r²SCAN predicts that Zr₅Ga in P4/mmm has a plasma frequency of 4.21 eV, a rms Fermi velocity of 3.64 ×10⁵ m/s, a resistivity times mean free path of 10.9 ×10⁻¹⁶ Ω m², a lowest plasma frequency of 3.15 eV, a highest plasma frequency of 4.65 eV and a resistivity times mean free path along best axis of 8.82 ×10⁻¹⁶ Ω m².

r²SCAN predicts that TbRh₂Ge₂ in I4/mmm has a plasma frequency of 4.06 eV, a rms Fermi velocity of 4.59 ×10⁵ m/s, a resistivity times mean free path of 16.2 ×10⁻¹⁶ Ω m², a lowest plasma frequency of 3.41 eV, a highest plasma frequency of 5.11 eV and a resistivity times mean free path along best axis of 11.2 ×10⁻¹⁶ Ω m².

r²SCAN predicts that V₂MoSn in P4/mmm has a plasma frequency of 3.57 eV, a rms Fermi velocity of 3.67 ×10⁵ m/s, a resistivity times mean free path of 14.9 ×10⁻¹⁶ Ω m², a lowest plasma frequency of 3.56 eV, a highest plasma frequency of 3.60 eV and a resistivity times mean free path along best axis of 13.3 ×10⁻¹⁶ Ω m².

r²SCAN predicts that Mg₃In in I4/mmm has a plasma frequency of 7.90 eV, a rms Fermi velocity of 12.0 ×10⁵ m/s, a resistivity times mean free path of 9.79 ×10⁻¹⁶ Ω m², a lowest plasma frequency of 7.86 eV, a highest plasma frequency of 7.98 eV and a resistivity times mean free path along best axis of 9.75 ×10⁻¹⁶ Ω m².

r²SCAN predicts that NbVW₂ in F-43m has a plasma frequency of 7.49 eV, a rms Fermi velocity of 6.25 ×10⁵ m/s and a resistivity times mean free path of 6.35 ×10⁻¹⁶ Ω m².

r²SCAN gives LaSn in Cmmm a plasma frequency of 3.35 eV, a rms Fermi velocity of 4.95 ×10⁵ m/s, a resistivity times mean free path of 23.4 ×10⁻¹⁶ Ω m², a lowest plasma frequency of 3.06 eV, a highest plasma frequency of 3.56 eV and a resistivity times mean free path along best axis of 21.2 ×10⁻¹⁶ Ω m².

r²SCAN predicts that Sc₆PdCu₅ in Cmmm has a plasma frequency of 4.39 eV, a rms Fermi velocity of 4.53 ×10⁵ m/s, a resistivity times mean free path of 12.3 ×10⁻¹⁶ Ω m², a lowest plasma frequency of 4.08 eV, a highest plasma frequency of 4.81 eV and a resistivity times mean free path along best axis of 10.7 ×10⁻¹⁶ Ω m².

r²SCAN predicts that TiRu5Ga4 in P4/mmm has a plasma frequency of 5.58 eV, a rms Fermi velocity of 4.66 ×10⁵ m/s, a resistivity times mean free path of 8.79 ×10⁻¹⁶ Ω m², a lowest plasma frequency of 4.00 eV, a highest plasma frequency of 6.22 eV and a resistivity times mean free path along best axis of 7.33 ×10⁻¹⁶ Ω m².

r²SCAN predicts that Sc4Zr2Sn3N3 in C2/c has a plasma frequency of 3.84 eV, a rms Fermi velocity of 5.37 ×10⁵ m/s, a resistivity times mean free path of 19.7 ×10⁻¹⁶ Ω m², a lowest plasma frequency of 2.32 eV, a highest plasma frequency of 4.43 eV and a resistivity times mean free path along best axis of 15.9 ×10⁻¹⁶ Ω m².

r²SCAN predicts that Mg₅Ge₃ in I4/mcm has a plasma frequency of 3.36 eV, a rms Fermi velocity of 5.35 ×10⁵ m/s, a resistivity times mean free path of 24.9 ×10⁻¹⁶ Ω m², a lowest plasma frequency of 2.57 eV, a highest plasma frequency of 3.70 eV and a resistivity times mean free path along best axis of 21.0 ×10⁻¹⁶ Ω m².

r2SCAN+rVV10 gives BaCaAuTe₃ in Cmcm a plasma frequency of 2.04 eV, a rms Fermi velocity of 3.13 ×10⁵ m/s, a resistivity times mean free path of 38.2 ×10⁻¹⁶ Ω m², a lowest plasma frequency of 1.55 eV, a highest plasma frequency of 2.50 eV and a resistivity times mean free path along best axis of 26.3 ×10⁻¹⁶ Ω m².

r²SCAN predicts that MgZr₄C₃ in R-3m has a plasma frequency of 2.64 eV, a rms Fermi velocity of 3.92 ×10⁵ m/s, a resistivity times mean free path of 29.7 ×10⁻¹⁶ Ω m², a lowest plasma frequency of 2.16 eV, a highest plasma frequency of 2.85 eV and a resistivity times mean free path along best axis of 25.8 ×10⁻¹⁶ Ω m².

r²SCAN predicts that Hf₃Rh₂Cu in P4/mmm has a plasma frequency of 4.66 eV, a rms Fermi velocity of 4.52 ×10⁵ m/s, a resistivity times mean free path of 11.1 ×10⁻¹⁶ Ω m², a lowest plasma frequency of 2.34 eV, a highest plasma frequency of 5.46 eV and a resistivity times mean free path along best axis of 8.11 ×10⁻¹⁶ Ω m².

r²SCAN gives Ca₂Ag₃Au₂ in C2/m a plasma frequency of 5.02 eV, a rms Fermi velocity of 8.09 ×10⁵ m/s, a resistivity times mean free path of 16.7 ×10⁻¹⁶ Ω m², a lowest plasma frequency of 4.80 eV, a highest plasma frequency of 5.31 eV and a resistivity times mean free path along best axis of 15.5 ×10⁻¹⁶ Ω m².

r²SCAN predicts that Fe₉ZnGe₂ in I4/mmm has a plasma frequency of 5.19 eV, a rms Fermi velocity of 5.09 ×10⁵ m/s, a resistivity times mean free path of 11.3 ×10⁻¹⁶ Ω m², a lowest plasma frequency of 4.92 eV, a highest plasma frequency of 5.33 eV and a resistivity times mean free path along best axis of 10.1 ×10⁻¹⁶ Ω m².

r²SCAN gives Y₇Ni₂Zn in P4/mbm a plasma frequency of 2.07 eV, a rms Fermi velocity of 1.94 ×10⁵ m/s, a resistivity times mean free path of 25.4 ×10⁻¹⁶ Ω m², a lowest plasma frequency of 1.77 eV, a highest plasma frequency of 2.56 eV and a resistivity times mean free path along best axis of 17.8 ×10⁻¹⁶ Ω m².